Simulation summary

Task: estimate the r²SCAN+rVV10 result for Pm-3n W(100) on R-3m MgCN2(01-12).
Answer: d$_{min}$ (film–substrate) 2.19 Å and interface dipole 2.21 eV

Task: estimate the r²SCAN+rVV10 result for the FePd(001)/hexagonal GaN(11$\bar{2}$0) interface.
Answer: d$_{min}$ (film–substrate) 1.98 Å and interface dipole 0.233 eV

Q: What does r²SCAN+rVV10 give for the Fe(110)/TiNiSn(110) interface?
A: The d$_{min}$ (film–substrate) is 2.45 Å and the interface dipole is 0.28 eV.

Task: estimate the r²SCAN+rVV10 result for I4/mmm NbPd3(112) on Pnma LaFeO3(110).
Answer: d$_{min}$ (film–substrate) 1.88 Å and interface dipole 1.13 eV

Q: What does r²SCAN+rVV10 give for Cmcm CaAg(001) on P-4m2 InGaSb2(100) [zincblende (110)]?
A: The d$_{min}$ (film–substrate) is 2.76 Å and the interface dipole is -1.13 eV.

Task: estimate the r²SCAN+rVV10 result for Fm-3m PbSe(110) on I-43d Sc4C3(110).
Answer: d$_{min}$ (film–substrate) 2.26 Å

Task: estimate the r²SCAN+rVV10 result for Fd-3m MgAl2O4(100) on I-42d AgGaS2(101).
Answer: d$_{min}$ (film–substrate) 1.84 Å

Task: estimate the r²SCAN+rVV10 result for the PtIn$_2$(110)/tetragonal MoO$_2$(100) interface.
Answer: d$_{min}$ (film–substrate) 2.18 Å and Φ(PtIn$_2$) − Φ(MoO$_2$) -1.83 eV

Q: What does r²SCAN+rVV10 give for P-43m Cu3TaSe4(100) on Pa-3 FeS2(100)?
A: The d$_{min}$ (film–substrate) is 2.31 Å.

Task: estimate the r²SCAN+rVV10 result for the NbIr(110)/SrTiN$_2$(001) interface.
Answer: d$_{min}$ (film–substrate) 2.07 Å and interface dipole 3.55 eV

Task: estimate the r²SCAN+rVV10 result for the TaB$_2$(10$\bar{1}$1)/Zn$_2$SiO$_4$(21$\bar{3}$1) interface.
Answer: d$_{min}$ (film–substrate) 2.06 Å and interface dipole -0.54 eV

Q: What does r²SCAN+rVV10 give for the CoAl(110)/CaS(100) interface, fit 2?
A: The d$_{min}$ (film–substrate) is 2.38 Å and the interface dipole is 2.67 eV.